WPb3O6 (#146) by DFT-r2SCAN → density 9.41 g/cm³, energy above competing phases 62 meV/atom, cohesive energy 5.04 eV/atom